First-principles data

CaPdSn$_{2}$ (Cmcm, no. 63), Mössbauer hyperfine parameters of 119Sn; DFT (r2SCAN); isomer shift against CaSnO3 or SnO2 (Sn): 2.10 mm/s; quadrupole splitting (Sn): -1.14 mm/s; field gradient Vzz (Sn): 13.2 ×10²¹ V/m²; field gradient's asymmetry (Sn): 0.50
Cu$_{2}$CoTi$_{3}$S$_{8}$ (R$\bar{3}$m, no. 166); r2SCAN+SOC; orbital moments (spins along c, Cu): 0.002 μB; orbital moments (spins along c, Ti): -0.003 μB; orbital moments (spins along a, Cu): 0.004 μB; orbital moments (spins along a, Ti): -0.003 μB
CaBr$_{2}$·H$_{2}$O (Pnma, no. 62); r2SCAN+rVV10 shifted to the HSE06 gap; onset of direct absorption at 1 per μm: 5.72 eV; computed onset above band gap: 0.14 eV; onset of direct absorption at 10 per μm: 6.30 eV; direct absorption at 589 nm: 0.00 per μm; efficiency of an ideal solar cell 0.5 μm thick by direct absorption: 0.0 %
Y2ZrNi9 (R-3m); DFT (r2SCAN); states at the Fermi level per eV per atom of its element (Y 4d): 0.38; states at the Fermi level per eV per atom of its element (Zr 4d): 0.67; states at the Fermi level per eV per atom of its element (Ni 3d): 0.89
CaGeN$_{2}$(101) (I$\bar{4}$2d)/La$_{2}$Si$_{2}$O$_{7}$(001) (P2$_{1}$/c) interface; r2SCAN+rVV10; work of separation: 2.54 J/m²; shortest distance across: 1.93 Å
orthorhombic Si$_{2}$N$_{2}$O (Cmc2$_{1}$, no. 36), Ge hopping between interstitial positions, charge state +2; hybrid DFT (HSE06); migration barrier (along [0 0 1]): 0.70 eV
Sr4Sn4O11 (Pm), Pb substituting for Sn (5-fold site), 12.5% Pb; hybrid DFT (HSE06); computed widest gap near the Fermi level: 1.635 eV; computed gap between filled and empty levels: 1.635 eV
Na as an interstitial at the interface of SiO2 on Si(001), model with a dimer, 1.69×10¹⁴ per cm²; hybrid DFT (HSE06) (remark: an idealized interface; this method failed its lab check); segregation energy (from the interior of Si): -2.88 eV
Na2BaCoV2O8 (P-3); r2SCAN+U; electron density of states mass: 2.1 m_e; effective density of conduction states at 300 K: 7.6e+19 per cm³; distance to the next conduction band of its spin: 0.45 eV; distance to the conduction bottom of the other spin: 0.45 eV; hole mass: 3.8 m_e; hole density of states mass: 2.5 m_e
InTe (Cmcm, no. 63); r2SCAN+rVV10; net magnetic moment: 0.00 μB per atom
Sn3SiGe4 (Amm2); DFT (PBEsol); lowest optical phonon at the zone centre (negative if imaginary): 38.52 cm⁻¹
La2MgCu4Si3 (P-4m2); DFT (r2SCAN); interband ε2 (0.5 eV): 44; interband ε2 (0.75 eV): 38; interband ε2 (1 eV): 27; interband ε2 (1.25 eV): 19; interband ε2 (1.5 eV): 17; interband ε2 (2 eV): 14